Simulation summary

* N3 Sc1 W1 (P2₁/m), N-on-W antisite defect: r2SCAN with HSE06 band edges zero-phonon line energy E_ZPL for capture of an electron by the defect with charge 0 1.72 eV, Franck-Condon shift dFC for capture of an electron by a center of charge 0 0.54 eV, average phonon energy ⟨ħω⟩ for electron trapping at a defect of charge 0 67 meV, lower bound on the HR factor for electron capture at charge 0 8.0, classical energy barrier to non-radiative electron capture by the defect in charge state 0 0.66 eV, luminescence peak if a centre of charge 0 captures an electron radiatively 1.19 eV
* Mg4 Pt1 Ru1 Si2 (P6̄m2): r²SCAN D(EF) with spin-orbit interaction 0.18 per eV per atom, cohesive energy Ec including the spin-orbit interaction 3.96 eV/atom
* Cl6 Pd1 Zn1 (P3̄1c): r2SCAN + spin-orbit coupling Eg (r2SCAN+SOC) 1.65 eV
* Mn1 N4 Re1 Sr2 (Pmmn): r²SCAN average Bader charge of Sr 1.48 e, average Bader charge of Mn 1.20 e, average Bader charge of Re 1.96 e, average Bader charge of N -1.53 e
* Ga1 Mo8 Nb2 (C2/m): r²SCAN real permittivity ε′ at 633 nm -3.1, ε2 at 633 nm 34
* Al1 Fe2 Si1 (Fm3̄m): r²SCAN C_abs/V of a small sphere in water (400–700 nm) 14 μm²/μm³, C_abs/V of a small sphere in water (700–1350 nm) 9.7 μm²/μm³
* Ba1 Cr1 La1 O6 Ti1 (F4̄3m): r2SCAN+U occupation n_3d per Cr atom 4.1, normalized first moment of the occupied Cr 3d projected density of states about the VBM -2.45 eV, occupation n_3d per Ti atom 2.0, normalized first moment of the occupied Ti 3d projected density of states about the VBM -4.10 eV, occupation n_2p per O atom 5.0, normalized first moment of the occupied O 2p projected density of states about the VBM -3.12 eV
* Cu1 La1 Ni1 P2 (I4̄m2): r²SCAN average Bader charge of La 1.58 e, average Bader charge of Ni 0.06 e, average Bader charge of Cu 0.21 e, average Bader charge of P -0.92 e
* As3 Ga5 P1 Sb1 (R3m), uniaxial [112̄0] strain of +0.75%: HISS computed bandgap 0.89 eV
* Fe₂P₂O₇ (ferrous pyrophosphate) (P2₁/c), (010) slab, 14.7-Å-thick slab: r2SCAN+rVV10 largest local magnetic moment (spin contribution) 3.554 μB
* Nd3NiGaS7 (P63): r2SCAN shifted to the HSE06 gap (remark: 4f levels left out) lowest photon energy with direct absorption coefficient α_dir ≥ 1 μm⁻¹ 3.01 eV, computed blueshift of the absorption onset from the bandgap 0.11 eV, lowest photon energy with direct absorption coefficient α_dir ≥ 10 μm⁻¹ 3.11 eV, α_dir(589 nm) 0.00 per μm, theoretical maximum power conversion efficiency of a 0.5 μm thick solar cell from direct absorption 4.3 %
* Mg3 O24 P6 V4 (P1̄): r2SCAN+U net magnetization 0.00 Bohr magnetons per atom